{"formula": "spinel CdAl2O4", "sg": "Fd-3m", "xc": "r2SCAN", "density [g/cm³]": 5.208, "mean distance to the nearest neighbour [Å]": 1.964, "lattice constant a [Å]": 8.376, "mean distance from the Al site to its 6 nearest neighbours [Å]": 1.940}
{"formula": "monoclinic yttrium oxide Y4O(112) slab", "sg": "C2/c", "xc": "r2SCAN+rVV10", "surface energy [J/m2]": 0.98}
{"formula": "BaCaZnP2", "sg": "Cmc21", "xc": "GW (G0W0@r2SCAN)", "calculated least direct gap [eV]": 1.57, "quasiparticle weight at valence top": 0.76, "quasiparticle weight at conduction bottom": 0.78, "calculated band gap with spin-orbit coupling [eV]": 1.42, "calculated least direct gap with spin-orbit coupling [eV]": 1.57}
{"formula": "orthorhombic lead holmium copper selenide PbHoCuSe3", "sg": "Pnma", "xc": "r2SCAN", "vibrational free energy (50 K) [meV/atom]": 19, "vibrational free energy (100 K) [meV/atom]": 11, "vibrational free energy (200 K) [meV/atom]": -18, "vibrational free energy (298 K) [meV/atom]": -59, "vibrational free energy (600 K) [meV/atom]": -228, "vibrational free energy (1000 K) [meV/atom]": -513}